DFT results

Q: What does r2SCAN+rVV10 with HSE06 band edges give for the orthorhombic RbO(011)/rhombohedral Al$_{2}$O$_{3}$(0001) heterojunction?
A: The valence offset (film less substrate) is 2.39 eV and the conduction offset (film less substrate) is -2.30 eV.

Task: estimate the r2SCAN+rVV10 with HSE06 band edges result for the hexagonal BeO(10$\bar{1}$0)/rhombohedral LiRhO$_{2}$(0001) heterojunction.
Answer: valence offset (film less substrate) -4.22 eV and conduction offset (film less substrate) 1.99 eV